First-principles data

With r2SCAN, we obtain for Ni4Ca2Ge3As (P4mm) a CIELAB lightness of 68, a colour parameter a* of 4, a color parameter b* of -8 and a CIELAB chroma C* of 9.
With r2SCAN, we obtain for Ni2ScCaGe2 (P-3m1) a CIELAB lightness of 74, a colour parameter a* of 0.00, a color parameter b* of 12 and a CIELAB chroma C* of 12.
Calculations on IrB (Cmcm) with r2SCAN yield a CIELAB lightness of 75, a colour parameter a* of 1, a color parameter b* of -1 and a CIELAB chroma C* of 1.
With r2SCAN, we obtain for AgSrO2 (P4/mmm) a CIELAB lightness of 58, a colour parameter a* of 27, a color parameter b* of 21 and a CIELAB chroma C* of 34.
Calculations on Mo6W3V2Ta (Cmmm) with r2SCAN yield a CIELAB lightness of 81, a colour parameter a* of 1, a color parameter b* of 0.00 and a CIELAB chroma C* of 2.
With r2SCAN, we obtain for InIr4La (F-43m) a CIELAB lightness of 86, a colour parameter a* of -2, a color parameter b* of 9 and a CIELAB chroma C* of 9.
With r2SCAN+rVV10, we obtain for CuSr (P63/mmc) a CIELAB lightness of 84, a colour parameter a* of 1, a color parameter b* of 18 and a CIELAB chroma C* of 18.
With r2SCAN, we obtain for Al2Ni6Nb3 (Im-3m) a CIELAB lightness of 83, a colour parameter a* of 0.00, a color parameter b* of 2 and a CIELAB chroma C* of 2.
With r2SCAN, we obtain for Al8CuIr2 (Immm) a CIELAB lightness of 79, a colour parameter a* of 3, a color parameter b* of -3 and a CIELAB chroma C* of 4.
With r2SCAN, we obtain for InPt4Sr2Sb3 (P-4m2) a CIELAB lightness of 78, a colour parameter a* of -6, a color parameter b* of 15 and a CIELAB chroma C* of 16.
Calculations on Ga10PtLa2 (I4/mmm) with r2SCAN yield a CIELAB lightness of 82, a colour parameter a* of 1, a color parameter b* of 1 and a CIELAB chroma C* of 1.
With r2SCAN, we obtain for SnInNi2Ba (P4/nmm) a CIELAB lightness of 78, a colour parameter a* of 2, a color parameter b* of 13 and a CIELAB chroma C* of 13.